First-principles data

DFT-r2SCAN run on cubic C6 Fe1 Fr2 Mn1 N6 (Fm-3m) finished: 300 K effective density of valence-band states N_V = 1.5e+21 cm^-3, energy offset ΔE to the next same-spin valence band = 0.00 eV, separation of the valence-band edges of the two spin channels = 0.78 eV